{"formula": "Ca3La2Ag3VF18", "sg": "Pm", "xc": "r2SCAN meta-GGA", "E_f [eV atom⁻¹]": -3.44}
{"formula": "lithium titanium bismuth telluride Li2Ti3Bi2Te2", "sg": "P-3m1", "xc": "r2SCAN meta-GGA", "G-modulus [GPa]": 27, "elastic modulus [GPa]": 68}
{"formula": "ZnCu2SiSe2S2", "sg": "Fmm2", "xc": "r2SCAN + SOC", "intrinsic σ/τ along the a axis at 900 K [×10¹⁸ per Ω m s]": 0.0052, "b-axis electrical conductivity per relaxation time σ/τ of the undoped material at 900 K [×10¹⁸ per Ω m s]": 0.0042, "conductivity-to-relaxation-time ratio (undoped, c direction, 900 K) [×10¹⁸ per Ω m s]": 0.0035}
{"formula": "scandium tungsten nitride ScWN3", "sg": "P21/m", "case": "Sc_W defect, in equilibrium with the competing phases the host would decompose into", "xc": "r2SCAN with HSE06 band edges", "remark": "further charges may be stable", "defect formation energy ΔH_D,q (q = +2, E_F = E_V) [eV]": 0.71, "defect formation energy ΔH_D,q (q = +1, E_F = E_V) [eV]": 2.04, "defect formation energy ΔH_D,q (q = 0, E_F = E_V) [eV]": 3.70, "defect formation energy ΔH_D,q (q = -1, E_F = E_V) [eV]": 5.26, "defect formation energy ΔH_D,q (q = -2, E_F = E_V) [eV]": 7.17}
{"formula": "lanthanum copper germanide LaCuGe2", "sg": "Cmcm", "xc": "r2SCAN meta-GGA", "absorptive part of the interband relative permittivity at 0.5 eV": 69, "absorptive part of the interband relative permittivity at 0.75 eV": 39, "absorptive part of the interband relative permittivity at 1 eV": 31, "absorptive part of the interband relative permittivity at 1.25 eV": 28, "absorptive part of the interband relative permittivity at 1.5 eV": 25, "absorptive part of the interband relative permittivity at 2 eV": 21}
{"formula": "Ca2IrCuAl intermetallic", "sg": "Imm2", "xc": "r2SCAN meta-GGA", "magnitude of the Cu quadrupole coupling constant [MHz]": 44.3, "frequency of the uppermost Cu NQR line [MHz]": 23.0, "main component V_zz of the EFG tensor at Al [×10²¹ V/m²]": 3.89, "η of the EFG at Al": 0.57, "magnitude of the Al quadrupole coupling constant [MHz]": 13.8, "frequency of the uppermost Al NQR line [MHz]": 3.92}
{"formula": "yttrium silver chromium oxide YAgCr2O8", "sg": "I-4m2", "case": "for T = 300 K", "xc": "r2SCAN meta-GGA", "κ_lat [W m⁻¹ K⁻¹]": 2.1, "k_L (no isotope scattering) [W m⁻¹ K⁻¹]": 2.1, "lattice thermal conductivity at a grain size of 100 nm [W m⁻¹ K⁻¹]": 1.9, "thermal diffusivity α (lattice only) [mm²/s]": 0.91, "heat capacity at constant volume (C_v) [MJ/(m³ K)]": 2.32, "heat-capacity-weighted relative anharmonic linewidth (% of phonon frequency)": 5.0}
{"formula": "rubidium niobium sulfide Rb3Nb2S11", "sg": "P21/c", "xc": "r2SCAN+rVV10 shifted to the HSE06 gap", "theoretical absorption edge offset above E_g [eV]": 0.01, "direct optical absorption onset E_onset at 10 μm⁻¹ [eV]": 2.87, "direct contribution to the absorption coefficient at 589 nm [per μm]": 0.00, "photovoltaic efficiency limit of a 0.5 μm film from direct optical transitions [%]": 14.7}
{"formula": "NiPt3Ga intermetallic", "sg": "Cmcm", "xc": "r2SCAN meta-GGA", "bulk modulus B_0 [GPa]": 228}
{"formula": "manganese gallate (MnGa2O4)", "sg": "I-4", "case": "for T = 600 K", "xc": "r2SCAN+U", "50% quantile of the κ_L-weighted phonon frequency distribution for a 100 nm grain size [cm-1]": 74, "90% quantile of the κ_L-weighted phonon frequency distribution for a 100 nm grain size [cm-1]": 166}
{"formula": "iron ruthenium silicide FeRu3Si6", "sg": "Pbcn", "xc": "r2SCAN meta-GGA", "E_f [eV atom⁻¹]": -0.51}
{"formula": "Mn2TaSe6", "sg": "C2/m", "xc": "r2SCAN+rVV10", "remark": "metallic, and in good metals electrons carry most of the heat", "ratio of bulk to shear moduli (K/G)": 1.63, "longitudinal wave velocity [km s⁻¹]": 3.18, "transverse elastic wave velocity v_t [km s⁻¹]": 1.84, "average speed of sound [km s⁻¹]": 2.05, "T_D [K]": 218, "κ_L,min [W m⁻¹ K⁻¹]": 0.49}
{"formula": "potassium manganese phosphide KMnP", "sg": "P4/nmm", "xc": "r2SCAN+rVV10", "in-plane electron effective mass m*_ab [m_0]": 1.6, "conduction-band effective mass along c [m_0]": 1.4}
{"formula": "Ga3AlPAs3", "sg": "R3m", "case": "at 6 GPa", "xc": "DFT (PBEsol)", "remark": "without LO-TO splitting", "highest Γ-point phonon frequency [cm-1]": 407}
{"formula": "potassium chromium selenide KCrSe2", "sg": "R-3m", "xc": "r2SCAN meta-GGA", "specific heat at constant volume at 298 K [J g⁻¹ K⁻¹]": 0.380}
{"formula": "NbRhIn", "sg": "P63/mmc", "xc": "r2SCAN meta-GGA", "real dielectric function ε_1(633 nm)": -1.2, "imaginary part of the relative permittivity at 633 nm": 30}
{"formula": "AlB3N4", "sg": "P-4m2", "xc": "DFT (PBEsol)", "E_f [eV atom⁻¹]": -1.14}
{"formula": "wurtzite indium antimonide", "case": "p-type conduction", "xc": "r2SCAN + SOC", "remark": "The undoped crystal's own electrons and holes change the coefficient by 10 μV/K or more up to 10¹⁹ per cm³ at 300 K, up to 10¹⁹ at 600 K and up to 10¹⁹ at 900 K, and the second set's often at heavier doping and lower temperature too. Those values, of which some even have their sign reversed, hang on the gap, and on giving electrons and holes the same relaxation time. r2SCAN can close a real gap. HSE06 gives these bands a gap of 0.12 eV", "(PF/τ)_max (300 K, abs(S) ≥ 100 μV/K) [×10¹⁰ W/(m K² s)]": 2.8, "(PF/τ)_max (900 K, abs(S) ≥ 100 μV/K) [×10¹⁰ W/(m K² s)]": 18}
{"formula": "Cu2In2TeS3", "sg": "C2", "case": "F on S's site, site 4c at 0.25 0.73 0.73, in the growth that favours it most", "xc": "r2SCAN with HSE06 band edges", "remark": "further charges may be stable", "ΔH_f (E_F = E_VBM + E_g/2) [eV]": 0.85}
{"formula": "copper mercury tin selenide Cu2HgSnSe4", "sg": "Pmn21", "xc": "r2SCAN+rVV10", "Sn 5p electron count per atom (filled states)": 2.0, "Se 4p electron count per atom (filled states)": 4.7, "barycentre of the filled part of the Se 4p band referenced to the Fermi energy [eV]": -3.73}
{"formula": "vanadium (V)", "sg": "Im-3m", "xc": "r2SCAN meta-GGA", "elastic stiffness c33 [GPa]": 280, "elastic stiffness c44 [GPa]": 16.3, "elastic stiffness c66 [GPa]": 16.3, "experiment": "C44 42.6 GPa (bcc, 298 K)"}
{"formula": "SrBi2ZrO6", "sg": "R3", "case": "electrons", "xc": "r2SCAN + SOC", "largest ratio of power factor to scattering time at 300 K [×10¹⁰ W/(m K² s)]": 11, "largest ratio of power factor to scattering time at 600 K [×10¹⁰ W/(m K² s)]": 18, "largest ratio of power factor to scattering time at 900 K [×10¹⁰ W/(m K² s)]": 20}
{"formula": "Cd4ZnSe5", "sg": "R3m", "case": "Cd vacancy, site 3a at 0 0 0.2", "xc": "HSE06 hybrid DFT", "charge-state transition level (2+/0) referenced to the VBM [eV]": 0.50, "charge-state transition level (2+/0) under the CBM [eV]": 1.07, "charge-state transition level (0/1-) referenced to the VBM [eV]": 0.54, "charge-state transition level (0/1-) under the CBM [eV]": 1.03, "charge-state transition level (1-/2-) referenced to the VBM [eV]": 0.72, "charge-state transition level (1-/2-) under the CBM [eV]": 0.84}
{"formula": "Ta2VF12", "sg": "P-1", "xc": "r2SCAN+U+rVV10", "Curie-Weiss temperature θ_CW [K]": 0.31}
{"formula": "TiV4Fe5 intermetallic", "sg": "P4/mmm", "xc": "r2SCAN meta-GGA", "wavelength of the dip in R(λ) [nm]": 560, "reflectance R(λ_dip) [%]": 47}
{"formula": "AlTi4CN2", "sg": "P63/mmc", "xc": "r2SCAN meta-GGA", "unscreened free-electron (Drude) plasma energy [eV]": 2.07, "smallest principal Drude plasma energy ħω_p [eV]": 1.65, "lowest plasmon excitation energy [eV]": 13.87, "solar absorptance at zero transmittance [%]": 43, "T_vis of a 10 nm film [%]": 21, "spectral width of the indefinite-permittivity range [eV]": 0.00}
{"formula": "magnesium vanadium oxide MgVO3", "sg": "R3c", "xc": "r2SCAN meta-GGA", "E_f [eV atom⁻¹]": -2.76}
{"formula": "thallium tin sulfide Tl4SnS3", "sg": "P21/c", "xc": "G0W0 from r2SCAN (with r2SCAN's spin-orbit coupling added)", "theoretical lowest direct G₀W₀ quasiparticle gap including SOC [eV]": 1.53, "theoretical energy difference between the lowest direct and fundamental quasiparticle gaps (G₀W₀ including spin–orbit coupling) [eV]": 0.01}
{"formula": "barium manganese tin fluoride BaMnSnF6", "sg": "P3", "xc": "r2SCAN+U", "Ba 5p electron count per atom (filled states)": 5.9, "occupied Ba 5p band center relative to the valence band maximum [eV]": -10.75, "Mn 3d electron count per atom (filled states)": 5.1, "occupied Mn 3d band center relative to the valence band maximum [eV]": -1.70, "Sn 5s electron count per atom (filled states)": 1.8, "occupied Sn 5s band center relative to the valence band maximum [eV]": -3.26}
{"formula": "CuAlTe2", "sg": "I-42d", "xc": "r2SCAN meta-GGA", "bulk modulus B_0 [GPa]": 56}
{"formula": "ZnYbSbF", "sg": "P4/nmm", "xc": "DFT (PBEsol)", "mean atomic volume [Å³ per atom]": 18.5}
{"formula": "Mg3HfCu8", "sg": "P3m1", "xc": "r2SCAN meta-GGA", "mean atomic volume [Å³ per atom]": 14.1}